First-principles data

compound  space group  case  method  remark  result
cubic AlMoNbTi  F-43m, #216  -  DFT-r2SCAN  without LO-TO splitting  ω_max(Γ) 334 1/cm
monoclinic BrCl2Li  C2/m, #12  -  r2SCAN+rVV10  -  average volume per atom 22.6 Å³ per atom
orthorhombic Co2Ga5La3Sn4  Immm, #71  -  DFT-PBE  -  E_form -0.46 eV atom⁻¹
rhombohedral AlGaLa2O6  R-3, #148  temperature: 300, grain: 20  DFT-r2SCAN  -  largest eigenvalue of κ_lat (r2SCAN, phonon BTE, T = 300 K) 5.48 W m⁻¹ K⁻¹; κ_L (avg., isotopically pure, 300 K, r2SCAN-BTE) 4.75 W m⁻¹ K⁻¹; 4-phonon to total scattering rate ratio for heat-carrying modes (phonon BTE, r2SCAN, 300 K) 13 %; r2SCAN BTE mean free path Λ_50 at 50% thermal conductivity accumulation at 300 K 4.4 nm
CaPb3Se4  Pm-3m  -  DFT-PBEsol  -  E_form -0.91 eV atom⁻¹
rhombohedral Gd3O6Sc  R-3, #148  -  DFT-PBE  -  ρ 6.82 g/cm³; E_hull (compound itself excluded from the hull) -5 meV/atom; cohesive energy E_c 6.88 eV atom⁻¹
monoclinic CdCl4Mg  C2/m, #12  two-dimensional (2D) nanosheet, 2L  PET-OMAD-S+D3(BJ) (machine-learned potential)  -  cleavage energy 0.29 J/m^2
AgIn3Se5  C222  -  r2SCAN+rVV10  -  net magnetization 0.00 μB/atom
fluorite-type platinum dialuminide  Fm-3m, #225  -  DFT-r2SCAN  -  ρ(300 K) for 8 nm × 8 nm wire from r2SCAN 17.1 micro-ohm cm
cubic Ge4Ir4Sr3  I-43m, #217  -  DFT-PBEsol  -  ρ_el-ph (T = 300 K, lowest-resistivity direction) 130.85 micro-ohm cm; electrical resistivity anisotropy ratio (max/min) 1.00; phonon-limited electrical resistivity at 77 K from the Ziman formula 23.42 micro-ohm cm; phonon-limited (1/ρ)(dρ/dT) at T = 300 K 0.35 % per K; τ_Drude(300 K) 7.4 fs; DFT-PBEsol intraband plasma frequency 2.25 eV
tetragonal AsB3P2  I-4m2, #119  uniaxial [100] strain of -1%  r2SCAN+D3(BJ)  -  directional harmonic mean hole mass ⟨1/m_h*⟩⁻¹ 0.248 mₑ; strain energy 1.636 meV/atom; σ (uniaxial, tension positive) -3.919 GPa
monoclinic Bi2Ni3Sn2(110)  C2/m, #12  film thickness 3.9 Å  DFT (LDA)  doubtful: it includes the strain energy of another functional's geometry  surface energy per unit area 1.10 J/m^2
rhombohedral NiRu  R-3m, #166  nickel-site palladium, substituted fraction x = 1/16  DFT-PBE  -  substitution energy E_sub 0.19 eV
hexagonal BaI6Pb2  P-62m, #189  -  r2SCAN+rVV10  -  minimum optical vibrational frequency -51 1/cm; phonon ω_max 128 1/cm
monoclinic ClCs4GeI11Sn  Cm, #8  -  DFT-PBEsol  -  energy of mixing ΔE_mix (reference states: Cs4SnGeCl12 and Cs4SnGeI12, both in space group R-3m) 5.752 meV/atom
rhombohedral Ca2NNa  R-3m, #166  -  DFT-r2SCAN  -  ρ 1.80 g/cm³; E_hull (compound itself excluded from the hull) 13 meV/atom; cohesive energy E_c 3.17 eV atom⁻¹; density of states at the Fermi energy 0.31 per eV per atom
inverse spinel cadmium orthostannate  Imma, #74  -  G0W0 with spin-orbit coupling  -  theoretical band-gap energy 2.04 eV
tetragonal Al3Co  P4/mmm, #123  -  RPBE  -  wavenumber of the lowest-lying optical phonon at the Brillouin zone centre (negative if imaginary) 92.27 1/cm
CsCl-type RhY  -  -  PET-OMAD-S (machine-learned potential)  -  isotropic aggregate V_P 4.295 km/s; polycrystalline shear wave velocity 1.948 km/s; θ_D from elastic constants 243.8 K
Be2CrF6  I4/m  -  r2SCAN+U  -  average volume per atom 14.2 Å³ per atom
K2Hf(BO3)2  R-3m  -  DFT-r2SCAN  without LO-TO splitting  ω_max(Γ) 1226 1/cm
monoclinic BiCl4Li  C2/m, #12  two-dimensional (2D) nanosheet, 3L  PBE+D3(BJ)  -  cleavage energy 0.19 J/m^2
orthorhombic CoMnO4  Cmmm, #65  -  DFT-r2SCAN  the magnetic order is undecided  largest atomic magnetic moment 2.33 Bohr magnetons; net magnetization 0.00 T; energy gain of the FM state over the most stable alternative spin configuration -3 meV per magnetic atom
LuPd2Au  P42/mmc  -  DFT-r2SCAN  -  ρ 14.13 g/cm³; E_hull (compound itself excluded from the hull) 8 meV/atom; cohesive energy E_c 4.90 eV atom⁻¹; density of states at the Fermi energy 0.24 per eV per atom